[HSE06 (with PBE's spin-orbit coupling added)] NaAgAs2S4 (P1), gap: HSE06, wavelength: 589, thickness: 500: calculated direct–fundamental bandgap difference ΔEg with spin-orbit coupling (SOC) = 0.08 eV
[HSE06 (with PBE's spin-orbit coupling added)] Cu3In3Te4I4 (P-4), gap: HSE06, wavelength: 589, thickness: 500: calculated direct–fundamental bandgap difference ΔEg with spin-orbit coupling (SOC) = 0.00 eV